First-principles data

With r²SCAN, we obtain for amorphous W75Hf11Ni8Si6 (remark: a learned potential made the glass; some cells are partly ordered) a Kubo-Greenwood dc resistivity at T = 300 K of 159 uOhm cm.